First-principles data

r2SCAN gives hexagonal Zr5AgSn3 (P63/mcm) (remark: metallic, and in good metals electrons carry most of the heat) a Pugh's ductility index (B/G) of 1.96, a longitudinal sound velocity v_L of 4.97 km/s, a transverse acoustic velocity of 2.74 km/s, a v_m of 3.06 km/s, a Debye temperature θ_D of 326 K and a minimal lattice thermal conductivity (k_min) of 0.75 W m⁻¹ K⁻¹.
r2SCAN predicts that tetragonal Sc2Te (I4/mmm) (remark: metallic, and in good metals electrons carry most of the heat) has a Pugh's ductility index (B/G) of 1.74, a longitudinal sound velocity v_L of 5.00 km/s, a transverse acoustic velocity of 2.85 km/s, a v_m of 3.17 km/s, a Debye temperature θ_D of 333 K and a minimal lattice thermal conductivity (k_min) of 0.74 W m⁻¹ K⁻¹.
r2SCAN predicts that orthorhombic CaGa2Se2S2 (Cccm) has a Pugh's ductility index (B/G) of 2.34, a longitudinal sound velocity v_L of 3.92 km/s, a transverse acoustic velocity of 2.04 km/s, a v_m of 2.29 km/s, a Debye temperature θ_D of 236 K and a minimal lattice thermal conductivity (k_min) of 0.54 W m⁻¹ K⁻¹.
r2SCAN gives orthorhombic Ta8B11 (Imm2) (remark: metallic, and in good metals electrons carry most of the heat) a Pugh's ductility index (B/G) of 1.32, a longitudinal sound velocity v_L of 6.79 km/s, a transverse acoustic velocity of 4.16 km/s, a v_m of 4.60 km/s, a Debye temperature θ_D of 628 K and a minimal lattice thermal conductivity (k_min) of 1.8 W m⁻¹ K⁻¹.
r2SCAN predicts that CrNiGe (P-62m) (remark: metallic, and in good metals electrons carry most of the heat) has a Pugh's ductility index (B/G) of 1.90, a longitudinal sound velocity v_L of 5.64 km/s, a transverse acoustic velocity of 3.14 km/s, a v_m of 3.49 km/s, a Debye temperature θ_D of 438 K and a minimal lattice thermal conductivity (k_min) of 1.2 W m⁻¹ K⁻¹.
r2SCAN gives tetragonal Mn2ZnGa (P4/mmm) (remark: metallic, and in good metals electrons carry most of the heat) a Pugh's ductility index (B/G) of 1.58, a longitudinal sound velocity v_L of 4.83 km/s, a transverse acoustic velocity of 2.83 km/s, a v_m of 3.14 km/s, a Debye temperature θ_D of 385 K and a minimal lattice thermal conductivity (k_min) of 0.99 W m⁻¹ K⁻¹.
r2SCAN predicts that Sc3SiC3 (Cmcm) (remark: metallic, and in good metals electrons carry most of the heat) has a Pugh's ductility index (B/G) of 1.52, a longitudinal sound velocity v_L of 8.88 km/s, a transverse acoustic velocity of 5.26 km/s, a v_m of 5.82 km/s, a Debye temperature θ_D of 733 K and a minimal lattice thermal conductivity (k_min) of 1.9 W m⁻¹ K⁻¹.
r2SCAN predicts that monoclinic MgPd3Ag (C2/c) (remark: metallic, and in good metals electrons carry most of the heat) has a Pugh's ductility index (B/G) of 3.03, a longitudinal sound velocity v_L of 4.49 km/s, a transverse acoustic velocity of 2.15 km/s, a v_m of 2.42 km/s, a Debye temperature θ_D of 288 K and a minimal lattice thermal conductivity (k_min) of 0.78 W m⁻¹ K⁻¹.
r2SCAN predicts that hexagonal YScIn (P63/mmc) (remark: metallic, and in good metals electrons carry most of the heat) has a Pugh's ductility index (B/G) of 1.59, a longitudinal sound velocity v_L of 4.64 km/s, a transverse acoustic velocity of 2.71 km/s, a v_m of 3.01 km/s, a Debye temperature θ_D of 303 K and a minimal lattice thermal conductivity (k_min) of 0.64 W m⁻¹ K⁻¹.
r2SCAN gives tetragonal ScZrIr2 (P4/mmm) (remark: metallic, and in good metals electrons carry most of the heat) a Pugh's ductility index (B/G) of 2.57, a longitudinal sound velocity v_L of 4.70 km/s, a transverse acoustic velocity of 2.38 km/s, a v_m of 2.67 km/s, a Debye temperature θ_D of 308 K and a minimal lattice thermal conductivity (k_min) of 0.79 W m⁻¹ K⁻¹.
r2SCAN predicts that rhombohedral Mg2AlTi3S8 (R-3m) has a Pugh's ductility index (B/G) of 2.80, a longitudinal sound velocity v_L of 6.45 km/s, a transverse acoustic velocity of 3.17 km/s, a v_m of 3.56 km/s, a Debye temperature θ_D of 393 K and a minimal lattice thermal conductivity (k_min) of 0.98 W m⁻¹ K⁻¹.
r2SCAN+U gives cubic Y2Ni2O7 (Fd-3m) a Pugh's ductility index (B/G) of 1.77, a longitudinal sound velocity v_L of 7.95 km/s, a transverse acoustic velocity of 4.52 km/s, a v_m of 5.02 km/s, a Debye temperature θ_D of 678 K and a minimal lattice thermal conductivity (k_min) of 1.9 W m⁻¹ K⁻¹.
r2SCAN gives tetragonal NiRh4 (I4/m) (remark: metallic, and in good metals electrons carry most of the heat) a Pugh's ductility index (B/G) of 1.93, a longitudinal sound velocity v_L of 6.08 km/s, a transverse acoustic velocity of 3.37 km/s, a v_m of 3.75 km/s, a Debye temperature θ_D of 472 K and a minimal lattice thermal conductivity (k_min) of 1.3 W m⁻¹ K⁻¹.
r2SCAN+U gives MnTi3Sn2(PO4)6 (R3) a Pugh's ductility index (B/G) of 1.22, a longitudinal sound velocity v_L of 5.46 km/s, a transverse acoustic velocity of 3.41 km/s, a v_m of 3.76 km/s, a Debye temperature θ_D of 474 K and a minimal lattice thermal conductivity (k_min) of 1.2 W m⁻¹ K⁻¹.
r2SCAN+rVV10 gives ScAsS3 (Pnma) a Pugh's ductility index (B/G) of 1.46, a longitudinal sound velocity v_L of 4.21 km/s, a transverse acoustic velocity of 2.52 km/s, a v_m of 2.79 km/s, a Debye temperature θ_D of 296 K and a minimal lattice thermal conductivity (k_min) of 0.65 W m⁻¹ K⁻¹.
r2SCAN predicts that tetragonal Na7O2I3 (I4/mmm) has a Pugh's ductility index (B/G) of 1.58, a longitudinal sound velocity v_L of 3.76 km/s, a transverse acoustic velocity of 2.20 km/s, a v_m of 2.44 km/s, a Debye temperature θ_D of 257 K and a minimal lattice thermal conductivity (k_min) of 0.57 W m⁻¹ K⁻¹.
r2SCAN predicts that Bi2RuO5 (P21/c) has a Pugh's ductility index (B/G) of 2.35, a longitudinal sound velocity v_L of 3.72 km/s, a transverse acoustic velocity of 1.94 km/s, a v_m of 2.17 km/s, a Debye temperature θ_D of 263 K and a minimal lattice thermal conductivity (k_min) of 0.70 W m⁻¹ K⁻¹.
r2SCAN gives Dy5Ru19P12 (P-62m) (remark: metallic, and in good metals electrons carry most of the heat) a Pugh's ductility index (B/G) of 2.37, a longitudinal sound velocity v_L of 6.02 km/s, a transverse acoustic velocity of 3.13 km/s, a v_m of 3.50 km/s, a Debye temperature θ_D of 425 K and a minimal lattice thermal conductivity (k_min) of 1.1 W m⁻¹ K⁻¹.
r2SCAN gives monoclinic Au8In3Sn (Cm) (remark: metallic, and in good metals electrons carry most of the heat) a Pugh's ductility index (B/G) of 7.20, a longitudinal sound velocity v_L of 2.78 km/s, a transverse acoustic velocity of 0.95 km/s, a v_m of 1.08 km/s, a Debye temperature θ_D of 116 K and a minimal lattice thermal conductivity (k_min) of 0.34 W m⁻¹ K⁻¹.
r2SCAN gives Y8IrZn2 (C2/m) (remark: metallic, and in good metals electrons carry most of the heat) a Pugh's ductility index (B/G) of 2.52, a longitudinal sound velocity v_L of 3.80 km/s, a transverse acoustic velocity of 1.94 km/s, a v_m of 2.17 km/s, a Debye temperature θ_D of 216 K and a minimal lattice thermal conductivity (k_min) of 0.48 W m⁻¹ K⁻¹.
r2SCAN gives triclinic SrBiO(AsO4) (P-1) a Pugh's ductility index (B/G) of 1.49, a longitudinal sound velocity v_L of 3.66 km/s, a transverse acoustic velocity of 2.18 km/s, a v_m of 2.41 km/s, a Debye temperature θ_D of 286 K and a minimal lattice thermal conductivity (k_min) of 0.71 W m⁻¹ K⁻¹.
r2SCAN+rVV10 predicts that Ba3Rh2Bi4 (C2/m) (remark: metallic, and in good metals electrons carry most of the heat) has a Pugh's ductility index (B/G) of 2.41, a longitudinal sound velocity v_L of 2.90 km/s, a transverse acoustic velocity of 1.50 km/s, a v_m of 1.68 km/s, a Debye temperature θ_D of 158 K and a minimal lattice thermal conductivity (k_min) of 0.33 W m⁻¹ K⁻¹.
r2SCAN+rVV10 predicts that tetragonal ZnMnTe2 (P-4m2) has a Pugh's ductility index (B/G) of 2.73, a longitudinal sound velocity v_L of 3.62 km/s, a transverse acoustic velocity of 1.79 km/s, a v_m of 2.01 km/s, a Debye temperature θ_D of 194 K and a minimal lattice thermal conductivity (k_min) of 0.42 W m⁻¹ K⁻¹.
r2SCAN predicts that AgGeBO4 (I-4) has a Pugh's ductility index (B/G) of 3.06, a longitudinal sound velocity v_L of 5.96 km/s, a transverse acoustic velocity of 2.85 km/s, a v_m of 3.20 km/s, a Debye temperature θ_D of 417 K and a minimal lattice thermal conductivity (k_min) of 1.2 W m⁻¹ K⁻¹.
r2SCAN predicts that orthorhombic Mg8Pd2Pt (Immm) (remark: metallic, and in good metals electrons carry most of the heat) has a Pugh's ductility index (B/G) of 2.20, a longitudinal sound velocity v_L of 4.79 km/s, a transverse acoustic velocity of 2.55 km/s, a v_m of 2.85 km/s, a Debye temperature θ_D of 322 K and a minimal lattice thermal conductivity (k_min) of 0.79 W m⁻¹ K⁻¹.
r2SCAN gives orthorhombic BaCaPtSi3 (Fmmm) (remark: metallic, and in good metals electrons carry most of the heat) a Pugh's ductility index (B/G) of 1.86, a longitudinal sound velocity v_L of 4.80 km/s, a transverse acoustic velocity of 2.69 km/s, a v_m of 2.99 km/s, a Debye temperature θ_D of 311 K and a minimal lattice thermal conductivity (k_min) of 0.69 W m⁻¹ K⁻¹.
r2SCAN predicts that monoclinic BaPt2InSn (P21/m) (remark: metallic, and in good metals electrons carry most of the heat) has a Pugh's ductility index (B/G) of 4.82, a longitudinal sound velocity v_L of 3.25 km/s, a transverse acoustic velocity of 1.31 km/s, a v_m of 1.48 km/s, a Debye temperature θ_D of 152 K and a minimal lattice thermal conductivity (k_min) of 0.39 W m⁻¹ K⁻¹.
r2SCAN predicts that cubic TaIrSn (F-43m) has a Pugh's ductility index (B/G) of 2.37, a longitudinal sound velocity v_L of 4.75 km/s, a transverse acoustic velocity of 2.47 km/s, a v_m of 2.76 km/s, a Debye temperature θ_D of 304 K and a minimal lattice thermal conductivity (k_min) of 0.74 W m⁻¹ K⁻¹.
r2SCAN predicts that monoclinic Rh2AuAl8 (C2/m) (remark: metallic, and in good metals electrons carry most of the heat) has a Pugh's ductility index (B/G) of 2.24, a longitudinal sound velocity v_L of 5.93 km/s, a transverse acoustic velocity of 3.14 km/s, a v_m of 3.51 km/s, a Debye temperature θ_D of 420 K and a minimal lattice thermal conductivity (k_min) of 1.1 W m⁻¹ K⁻¹.
r2SCAN predicts that tetragonal La2ScAu4Al3 (P-4m2) (remark: metallic, and in good metals electrons carry most of the heat) has a Pugh's ductility index (B/G) of 3.27, a longitudinal sound velocity v_L of 3.81 km/s, a transverse acoustic velocity of 1.77 km/s, a v_m of 2.00 km/s, a Debye temperature θ_D of 213 K and a minimal lattice thermal conductivity (k_min) of 0.53 W m⁻¹ K⁻¹.
r2SCAN+rVV10 predicts that C10H8N6O4Tl2 (P21/c) has a Pugh's ductility index (B/G) of 3.25, a longitudinal sound velocity v_L of 3.03 km/s, a transverse acoustic velocity of 1.42 km/s, a v_m of 1.59 km/s, a Debye temperature θ_D of 213 K and a minimal lattice thermal conductivity (k_min) of 0.66 W m⁻¹ K⁻¹.
r2SCAN+rVV10 predicts that monoclinic C2H4AgN3S2 (P21/c) has a Pugh's ductility index (B/G) of 3.02, a longitudinal sound velocity v_L of 3.28 km/s, a transverse acoustic velocity of 1.57 km/s, a v_m of 1.77 km/s, a Debye temperature θ_D of 226 K and a minimal lattice thermal conductivity (k_min) of 0.66 W m⁻¹ K⁻¹.